Simulation summary

Tl$_5$Te$_2$Cl in I4/mcm, #140 / r2SCAN / unit cell volume (32 atoms): 1068 Å³
ScInN2 in R-3m / PBE / unit cell volume (hexagonal axes): 147.4 Å³ / number of formula units Z: 3
La3H2FCl6 in Cm / r2SCAN+D3(BJ) / unit cell volume: 557.7 Å³ / number of atoms in the cell: 24 / volume per atom: 23.24 Å³
VCr$_2$F$_6$ in P2$_1$/c, #14 / r2SCAN+U / unit cell volume (18 atoms): 229.0 Å³
TiSiO$_4$ in P2, #3 / rigid-ion Morse (force field) / unit cell volume (18 atoms): 279.7 Å³
VWNi2B2 in Cm / r2SCAN / unit cell volume (12 atoms): 118.3 Å³
rutile (TiO$_2$) / WC / unit cell volume (6 atoms): 62.19 Å³ / volume per atom: 10.36 Å³
SnPbPSb in R3m, #160 / PBE+D3(BJ) / unit cell volume (hexagonal axes, Z = 3): 430.5 Å³